Calculated properties

r²SCAN run on In2NSb (R3m), +3% shear strain between [0001] and [11-20] finished: theoretical band gap = 0.00 eV
MACE-MPA-0 (machine-learned potential) run on La4HfZrO10 (No. 38) (remark: without LO-TO splitting) finished: highest zone-center phonon frequency = 655 cm⁻¹
r²SCAN+rVV10 run on WMoTe2S2 (No. 187) finished: shear modulus = 34.9 GPa, Young's modulus = 85.1 GPa, Poisson ratio = 0.22, density = 7.70 g/cm³, hydrostatic bulk modulus = 38.7 GPa, universal anisotropy index = 3.6
r²SCAN + spin-orbit coupling run on Ca12Be17O29 (No. 216) finished: valence spin splitting = 0.00 meV, conduction spin splitting = 0.00 meV